Simulation summary

[r²SCAN] yttrium aluminum niobium oxide (YAlNb2O8) in No. 5: ΔEf = -3.22 eV atom⁻¹
[r²SCAN] yttrium cobalt platinum silicide (Y2CoPt3Si4) in No. 115: ρλ figure of merit along the worst transport axis = 28.9 ×10⁻¹⁶ Ω m²
[r²SCAN] Co-Ni-Ir compound CoNi2Ir in No. 25: unscreened free-carrier plasma energy ħω_p = 5.28 eV, lowest of the three principal unscreened plasma energies = 4.64 eV, lowest bulk plasmon energy = 22.34 eV, −ε′/ε″ (633 nm) = 0.33, solar absorptivity of the opaque material = 30 %, visible transmittance T_vis at a film thickness of 10 nm = 12 %
[HSE06] copper magnesium vanadium oxide (CuMgVO4) in No. 63: high-frequency dielectric constant = 4.46, refr. index = 2.11, birefringence = 0.417, reflectance R (hν < Eg) = 0.128, electronic polarizability αe = 9.82 Å³ per formula unit
[r2SCAN+rVV10] Ca(111)/YB2(10−11) (aluminium diboride structure): work of separation (WoS) = 1.68 J/m^2, work of adhesion (lesser of the work of separation and twice the metal surface energy) = 1.12 J/m^2, contact angle (CA) = 0 degrees, equilibrium interface separation deq = 2.26 Å
[a dielectric-dependent hybrid+SOC] interface of KxAg1−xTaO3 (x = 0.5) with KxNa1−xNbO3 (x = 0.5) (substrate: K0.5Ag0.5TaO3(001)) (remark: this method failed a lab check: barrier for electrons): ΔEc (second layer relative to the first layer) = -0.662 eV
[r2SCAN+rVV10] La6TeSe3S2 in No. 12: Im ε_inter at ħω = 0.5 eV = 50, Im ε_inter at ħω = 0.75 eV = 16, Im ε_inter at ħω = 1 eV = 7.0, Im ε_inter at ħω = 1.25 eV = 4.1, Im ε_inter at ħω = 1.5 eV = 3.1, Im ε_inter at ħω = 2 eV = 2.3
[r2SCAN+SOC] ordered Mg0.5Zn0.5SiAs2 in No. 82: intrinsic Seebeck coefficient at 900 K = -282 μV K⁻¹
[r²SCAN] zirconium carbide (Zr4C3) in No. 12 (remark: metallic, and in good metals electrons carry most of the heat): ratio of bulk modulus to shear modulus = 1.39, longitudinal sound velocity vL = 7.35 km s⁻¹, shear wave velocity = 4.45 km s⁻¹, average sound velocity = 4.92 km s⁻¹, θD = 594 K, minimal lattice thermal conductivity (k_min) = 1.5 W/(m K)
[PBEsol] Sc-In compound Sc3In in No. 221: spin-resolved plasma frequency (majority channel) = 2.2 eV, majority-spin DOS at EF = 1.07 per eV per atom, EPC constant λ (majority spin) = 0.66, transport EPC parameter in the majority spin channel = 0.70, ωp for minority-spin electrons = 2.0 eV, EPC constant λ for minority-spin electrons = 0.18
[r2SCAN+rVV10] lithium barium magnesium silicide (Li2BaMg2Si2) in No. 166, (0001)-oriented surface: γ_surf = 0.86 J/m^2
[LDA] sodium indium germanide (NaInGe) in No. 216, neutral Ge-site vacancy (VGe), relative to the pure elements, supercell of 24 atoms: defect formation enthalpy ΔHf = 0.60 eV